DFT (r2SCAN) run on TiScNa₂S₄ in P2/m finished: Ti–S nearest-neighbor distance = 2.53 angstrom, Sc–S nearest-neighbor distance = 2.58 angstrom, Na–S nearest-neighbor distance = 2.82 angstrom
DFT (PBEsol) run on Cd₃S₂Se in Fdd2 finished: calculated Eg^dir = 0.805 eV